{"formula": "MgTa2N3", "sg": "P63/mcm, No. 193", "xc": "DFT-r2SCAN", "formation energy [eV per atom]": -1.4}
{"formula": "TiIrO3", "sg": "R3c, No. 161", "xc": "LAK", "remark": "doubtful: it includes the strain energy of another functional's geometry", "formation energy [eV per atom]": -1.9}
{"formula": "Ca5Pd2", "sg": "C2/c, No. 15", "xc": "r2SCAN-L", "remark": "doubtful: it includes the strain energy of another functional's geometry", "formation energy [eV per atom]": -0.5}
{"formula": "Sc3InS6", "sg": "R3, No. 146", "xc": "DFT-HSE06", "formation energy [eV per atom]": -1.7}
{"formula": "PdCu3Zn6", "sg": "P21/m", "xc": "DFT-r2SCAN", "formation energy [eV per atom]": -0.2}
{"formula": "ZrTaNb4Sn2", "sg": "P-4m2, No. 115", "xc": "DFT-r2SCAN", "formation energy [eV per atom]": -0.2}
{"formula": "Sr2IrPt", "sg": "R3m, No. 160", "xc": "optB86b-vdW", "remark": "doubtful: it includes the strain energy of another functional's geometry", "formation energy [eV per atom]": -0.4}
{"formula": "Na3ClI2", "sg": "Imm2", "xc": "DFT-HSE06", "remark": "doubtful: it includes the strain energy of another functional's geometry", "formation energy [eV per atom]": -1.5}
{"formula": "Nb2PdNiZn2In2", "sg": "P-4m2", "xc": "DFT-PBEsol", "formation energy [eV per atom]": 0.0}
{"formula": "C17H7BrMnNO4", "sg": "P-1, No. 2", "xc": "r2SCAN+rVV10", "formation energy [eV per atom]": -0.2}
{"formula": "SrRhIrO6", "sg": "P312, No. 149", "xc": "DFT-r2SCAN", "formation energy [eV per atom]": -1.4}
{"formula": "Hg2SnSe4", "sg": "P212121, No. 19", "xc": "r2SCAN+rVV10", "formation energy [eV per atom]": -0.3}
{"formula": "Ba2Hg3Sn", "sg": "Cm, No. 8", "xc": "DFT-r2SCAN", "formation energy [eV per atom]": -0.6}
{"formula": "TaPd2Ni", "sg": "I4/mmm, No. 139", "xc": "DFT-r2SCAN", "formation energy [eV per atom]": -0.4}
{"formula": "TlScIn2Cl6", "sg": "R-3", "xc": "r2SCAN+rVV10", "formation energy [eV per atom]": -1.6}
{"formula": "orthorhombic LiO2", "xc": "DFT-r2SCAN", "formation energy [eV per atom]": -1.0}
{"formula": "Ga2Ti2O7", "sg": "I4/m, No. 87", "xc": "DFT-r2SCAN", "formation energy [eV per atom]": -2.8}
{"formula": "CaLaFeVO6", "sg": "P1, No. 1", "xc": "r2SCAN+U", "formation energy [eV per atom]": -2.9}
{"formula": "LaHfN2", "sg": "R-3m", "xc": "DFT-r2SCAN", "formation energy [eV per atom]": -1.7}
{"formula": "ScFe3B4", "sg": "Cmcm, No. 63", "xc": "DFT-r2SCAN", "formation energy [eV per atom]": -0.3}
{"formula": "CdAmTiSbO7", "sg": "Imma", "xc": "DFT-r2SCAN", "formation energy [eV per atom]": -2.5}
{"formula": "Zn20W6ON24Te", "sg": "P3, No. 143", "xc": "DFT-r2SCAN", "formation energy [eV per atom]": -0.4}
{"formula": "monoclinic MoO2", "sg": "P21/c, No. 14", "experimental value": "formation enthalpy = -589 kJ/mol (monoclinic)", "xc": "DFT-r2SCAN", "formation energy [eV per atom]": -2.1}
{"formula": "Ti2CdBr4", "sg": "C2/m, No. 12", "xc": "DFT (LDA)", "remark": "doubtful: it includes the strain energy of another functional's geometry", "formation energy [eV per atom]": -1.2}
{"formula": "CsKVF2Br4", "sg": "I-4m2", "xc": "DFT-r2SCAN", "formation energy [eV per atom]": -2.2}
{"formula": "Sr2PdSn2", "sg": "C2/m, No. 12", "xc": "DFT-r2SCAN", "formation energy [eV per atom]": -0.8}
{"formula": "Sc6As2P3Te", "sg": "C2/m, No. 12", "xc": "DFT-r2SCAN", "formation energy [eV per atom]": -1.6}
{"formula": "Cs3RbPb5Po(CO3)4F4", "sg": "R3m", "xc": "PBE0", "formation energy [eV per atom]": -1.7}
{"formula": "La2ScZrP4", "sg": "P2/m, No. 10", "xc": "DFT-r2SCAN", "formation energy [eV per atom]": -1.7}
{"formula": "Na2PbMnBr6", "sg": "R3, No. 146", "xc": "r2SCAN+U+rVV10", "formation energy [eV per atom]": -1.4}
{"formula": "KTcF6", "sg": "Fm-3m", "xc": "DFT-r2SCAN", "formation energy [eV per atom]": -2.6}
{"formula": "MgAuInSe2", "sg": "P21/m, No. 11", "xc": "r2SCAN+rVV10", "formation energy [eV per atom]": -0.8}